formula	space group	method	result
ScNi2In2	P-3m1, No. 164	r²SCAN	average QTAIM atomic volume of Sc 11.3 Å³; average QTAIM atomic volume of Ni 16.8 Å³; average QTAIM atomic volume of In 21.4 Å³
K4Pa3UO12	Im-3m	r²SCAN	average QTAIM atomic volume of K 18.8 Å³; average QTAIM atomic volume of Pa 15.6 Å³; average QTAIM atomic volume of U 15.4 Å³; average QTAIM atomic volume of O 15.9 Å³
HfTa2N	P4/nmm, No. 129	r²SCAN	average QTAIM atomic volume of Hf 12.4 Å³; average QTAIM atomic volume of Ta 18.0 Å³; average QTAIM atomic volume of N 12.0 Å³
Sc2RuAg2	I4/mmm, No. 139	r²SCAN	average QTAIM atomic volume of Sc 10.8 Å³; average QTAIM atomic volume of Ru 24.9 Å³; average QTAIM atomic volume of Ag 21.1 Å³